DFT results

Task: estimate the hybrid DFT (HSE06) result for MgCu2GeSe4 (I-42m).
Answer: unit cell volume 366.3 Å³ and number of formula units Z 2

Q: What does r²SCAN+rVV10 give for Na2TlGaBr4 (P2/m)?
A: The unit cell volume (8 atoms) is 234.9 Å³ and the volume per atom is 29.36 Å³.